Computed values

* Al2 Co1 Cu1 Pt2 Ta2 in P-4m2: DFT (PBEsol) calculated VBM–CBM gap 0.0 eV
* Cl1 Li7 N2 in R-3m: r2SCAN meta-GGA hull distance 1 meV/atom, E_coh per atom 2.97 eV per atom, ρ_calc 1.57 g cm⁻³
* Cu1 O10 P2 Ti2 in P2_1/c: r2SCAN meta-GGA effective mass of electrons 4.00 m0
* Na3La2PuTe6 (sodium lanthanum plutonium telluride) in C2/m: r2SCAN+rVV10 shifted to the HSE06 gap calculated absorption onset relative to the band gap 0.38 eV, lowest photon energy with direct absorption coefficient α_dir ≥ 10 μm⁻¹ 3.24 eV, direct optical absorption coefficient α at λ = 589 nm 0.00 per μm, theoretical maximum power conversion efficiency of a 0.5 μm thick solar cell from direct absorption 11.7 %
* LaTa3O9 (lanthanum tantalum oxide) in C2/m, H interstitial defect (H_i): DD-RSH-CAM (+/0) charge transition level above the VBM 4.93 eV, (+/0) charge transition level below the CBM 0.00 eV
* intermetallic CuScSn in P6_3mc: r2SCAN meta-GGA (remark: without LO-TO splitting) top zone-centre optical mode 252 1/cm
* intermetallic La2Cu3GaSn4 in P-4m2: r2SCAN meta-GGA reflectivity at 450 nm 57 %, reflectivity at 550 nm 57 %, reflectivity at 633 nm 58 %, reflectivity at 650 nm 58 %
* Ti5Ga2Te2 (titanium gallium telluride) in Cmce: r2SCAN meta-GGA mean Bader charge on titanium atoms 1.15 e, mean Bader charge on gallium atoms -1.50 e, mean Bader charge on tellurium atoms -1.37 e
* F-43m AlP(110) on R-3m B6P(01-12): r2SCAN+rVV10 with HSE06 band edges valence band discontinuity ΔEv (positive if higher in the film) 0.59 eV, conduction band discontinuity ΔEc (positive if higher in the film) -0.34 eV
* YMo4Ge2 (yttrium molybdenum germanide) in Pnnm, (110) face: RPBE RPBE adsorption energy of N -1.37 eV
* FeCo2NiN in P4/mmm: PBEsol+SOC electronic DOS in a window of about ±0.2 eV centered on the Fermi energy 1.042 states/eV per atom, maximum local spin moment 2.498 Bohr magnetons, maximum on-site orbital magnetic moment (absolute value) 0.063 Bohr magnetons
* Cl4 H13 N5 O2 Ru1 Zn1 in Cmc2_1: r2SCAN+rVV10 per-atom electron population of the occupied N(2p) states 3.9, centre of gravity of the occupied N 2p states with respect to the top of the valence band -5.78 eV, per-atom electron population of the occupied H(1s) states 0.4, centre of gravity of the occupied H 1s states with respect to the top of the valence band -6.55 eV, per-atom electron population of the occupied Cl(3p) states 5.7, centre of gravity of the occupied Cl 3p states with respect to the top of the valence band -1.45 eV